DFT results

With r2SCAN meta-GGA, we obtain for In2IrO6 in Pnnm a field gradient Vzz (In) of 3.85 ×10²¹ V/m², a field gradient's asymmetry (In) of 0.32, a quadrupole coupling size (In) of 71.9 MHz and a highest NQR line (In) of 11.9 MHz.
With r2SCAN+rVV10, we obtain for Cs2Pt3S4 (cesium platinum sulfide) in Fmmm a field gradient Vzz (Cs) of -5.65 ×10²¹ V/m², a field gradient's asymmetry (Cs) of 0.16, a quadrupole coupling size (Cs) of 0.469 MHz, a highest NQR line (Cs) of 0.100 MHz, a field gradient Vzz (S) of -4.00 ×10²¹ V/m² and a field gradient's asymmetry (S) of 0.11.
With r2SCAN+U, we obtain for CrO24P6Ta3 in R3 a field gradient Vzz (Cr) of 0.00 ×10²¹ V/m².
Calculations on Cm5O4(SeO3)2Cl3 in C2/m with r2SCAN meta-GGA yield a field gradient Vzz (Se) of -36.1 ×10²¹ V/m² and a field gradient's asymmetry (Se) of 0.10.
Calculations on Gd7YO12 (gadolinium yttrium oxide) in I2_12_12_1 with r2SCAN meta-GGA yield a field gradient Vzz (Y) of -5.53 ×10²¹ V/m² and a field gradient's asymmetry (Y) of 0.27.
Calculations on intermetallic Ba2AgIn in P4/mmm with r2SCAN meta-GGA yield a field gradient Vzz (Ba) of -4.78 ×10²¹ V/m², a field gradient's asymmetry (Ba) of 0.19, a quadrupole coupling size (Ba) of 27.3 MHz, a highest NQR line (Ba) of 13.7 MHz, a field gradient Vzz (Ag) of 1.78 ×10²¹ V/m² and a field gradient's asymmetry (Ag) of 0.00.
Calculations on Cr2RhPt in Pmm2 with r2SCAN meta-GGA yield a field gradient Vzz (Rh) of 1.68 ×10²¹ V/m² and a field gradient's asymmetry (Rh) of 0.78.
Calculations on SrRhPdSb2 (strontium rhodium palladium antimonide) in P4/nmm with r2SCAN meta-GGA yield a field gradient Vzz (Pd) of 1.66 ×10²¹ V/m², a field gradient's asymmetry (Pd) of 0.00, a quadrupole coupling size (Pd) of 26.5 MHz and a highest NQR line (Pd) of 7.96 MHz.